Calculated properties

Crystal	Symmetry	System	Functional	Remark	Result
Ti5B2Te	No. 140	-	r2SCAN	-	plasma frequency ωp 2.42 eV; root mean square (RMS) electron velocity on the Fermi surface 1.88 ×10⁵ m/s; ρ0 × λ 17.5 ×10⁻¹⁶ Ω m²; smallest principal plasma frequency 2.37 eV; largest principal plasma frequency 2.45 eV; ρλ product along the best axis 17.1 ×10⁻¹⁶ Ω m²
Cu2Lu2O5	No. 33	-	r²SCAN and HSE06	-	εs 12.1
Zn3Ni	No. 139	-	r2SCAN	-	volume-specific absorption cross-section σ_abs/V of a small sphere in H₂O (400–700 nm) 14 μm²/μm³; volume-specific absorption cross-section σ_abs/V of a small sphere in H₂O (700–1350 nm) 6.4 μm²/μm³
D024 HfPd3	P63/mmc	-	r2SCAN	-	ε2 at 3 eV excluding the intraband (Drude) term 25; ε2 at 5 eV excluding the intraband (Drude) term 9.7
BeWB	No. 63	-	r2SCAN	-	density 11.07 g/cm^3; energy relative to the most stable decomposition products 226 meV/atom; crystal binding energy relative to isolated atoms 6.10 eV per atom; electronic DOS g(EF) 0.40 per eV per atom
Pd6GeAs2	No. 189	-	r2SCAN	-	elastic shear modulus 32.2 GPa; Young's modulus 90.5 GPa; Poisson coefficient 0.41; density 10.3 g/cm^3; K 157 GPa; universal elastic anisotropy (AU) 0.87
Ta5As4	No. 87	-	r2SCAN	-	electron occupation of the 5d subshell per tantalum atom 4.1; mean energy of the filled tantalum 5d states measured from the Fermi level -2.61 eV; electron occupation of the 4s subshell per arsenic atom 1.6; mean energy of the filled arsenic 4s states measured from the Fermi level -11.50 eV; electron occupation of the 4p subshell per arsenic atom 3.5; mean energy of the filled arsenic 4p states measured from the Fermi level -3.78 eV
Ti0.58La0.22Ge0.2O1.89 glass	-	-	r2SCAN	a learned potential made the glass	static relative permittivity εr 21.701
WTa	No. 74	-	r2SCAN	-	degree of current spin polarization (negative when minority-spin dominated) 0.00 %; ωp,min over all directions 5.43 eV; highest Drude plasma frequency along any direction 7.17 eV; product of bulk resistivity and electron mean free path 8.2 10⁻¹⁶ Ω m²; ρ0λ along the optimal transport axis 6.8 10⁻¹⁶ Ω m²; resistivity–mean free path product along the least favorable axis 11.0 10⁻¹⁶ Ω m²
Ti2Na2Sb2O	No. 139	-	optB86b-vdW	-	Ti spin moment 0.00 μ_B
Al4Pt5PdSr2	No. 65	-	HSE06	-	V/N 18.2 Å³/atom
monoclinic HfO2	-	S–W complex (SO–WHf)	PBE0	a level of S_O–W_Hf may be missing	association energy (S_O[+2] + W_Hf[+2] ⇌ (S_O-W_Hf)[+4], energy cost of separating the pair) -0.68 eV; association energy (S_O[0] + W_Hf[+2] ⇌ (S_O-W_Hf)[+2], energy cost of separating the pair) 0.39 eV; association energy (S_O[0] + W_Hf[+1] ⇌ (S_O-W_Hf)[+1], energy cost of separating the pair) 0.42 eV; association energy (S_O[0] + W_Hf[0] ⇌ (S_O-W_Hf)[0], energy cost of separating the pair) 0.65 eV; association energy (S_O[0] + W_Hf[-1] ⇌ (S_O-W_Hf)[-1], energy cost of separating the pair) 1.07 eV
Ni2RhPt8	C2/m	-	r2SCAN	-	magnetization M 0.49 μ_B/atom
PaYPb2S6	No. 146	-	r²SCAN+rVV10	-	minimum Pa–S interatomic distance 2.63 angstrom; minimum Y–S interatomic distance 2.70 angstrom; minimum Pb–S interatomic distance 2.95 angstrom
Ru3CuSr4O12	No. 229	-	r2SCAN	-	heat of formation -1.97 eV per atom
Mg2ScLa3	No. 123	-	r2SCAN	-	second-order elastic constant C11 48.2 GPa; second-order elastic constant C12 28.4 GPa; second-order elastic constant C13 29.6 GPa; second-order elastic constant C33 40.7 GPa; second-order elastic constant C44 31.9 GPa; second-order elastic constant C66 34.0 GPa